Calculated properties

Crystal; Space group; Theory; Result
Sc4Ir3Al; P4/mmm; DFT (r2SCAN); "resistivity times mean free path along worst axis 32.9 ×10⁻¹⁶ Ω m²; spin polarisation of current 58 %"
trigonal HfNb3Zn8; P3m1; DFT (r2SCAN); resistivity times mean free path along worst axis 35.8 ×10⁻¹⁶ Ω m²
orthorhombic Sc2Mg5In; Amm2; DFT (r2SCAN); resistivity times mean free path along worst axis 21.2 ×10⁻¹⁶ Ω m²
monoclinic Sr3Pd4Al7; C2/m; DFT (r2SCAN); resistivity times mean free path along worst axis 30.4 ×10⁻¹⁶ Ω m²
orthorhombic W2RuB2; Immm; DFT (r2SCAN); resistivity times mean free path along worst axis 21.7 ×10⁻¹⁶ Ω m²
monoclinic Sc6Ge2SiS3; C2/m; DFT (r2SCAN); resistivity times mean free path along worst axis 46.5 ×10⁻¹⁶ Ω m²
hexagonal La6PdGa2; P-62m; DFT (r2SCAN); resistivity times mean free path along worst axis 48.1 ×10⁻¹⁶ Ω m²
tetragonal Mn3Au5; P4/mmm; DFT (r2SCAN); resistivity times mean free path along worst axis 25.8 ×10⁻¹⁶ Ω m²
hexagonal SrRu2Al9; P6/mmm; DFT (r2SCAN); resistivity times mean free path along worst axis 27.1 ×10⁻¹⁶ Ω m²
IrZnGa4; I4/mcm; DFT (r2SCAN); resistivity times mean free path along worst axis 14.7 ×10⁻¹⁶ Ω m²
Hf4FeNi; I422; DFT (r2SCAN); resistivity times mean free path along worst axis 20.3 ×10⁻¹⁶ Ω m²
tetragonal CaLaCo4B4; P4/mmm; DFT (r2SCAN); resistivity times mean free path along worst axis 21.8 ×10⁻¹⁶ Ω m²
MnFeZn2; Cmmm; DFT (r2SCAN); "resistivity times mean free path along worst axis 12.5 ×10⁻¹⁶ Ω m²; spin polarisation of current 58 %"
tetragonal LaScSn; P4/nmm; DFT (r2SCAN); "resistivity times mean free path along worst axis 46.4 ×10⁻¹⁶ Ω m²; spin polarisation of current 61 %"
triclinic Rh3BSb; P-1; DFT (r2SCAN); resistivity times mean free path along worst axis 40.9 ×10⁻¹⁶ Ω m²
hexagonal Ni2Ga; P6_3/mmc; DFT (r2SCAN); resistivity times mean free path along worst axis 25.3 ×10⁻¹⁶ Ω m²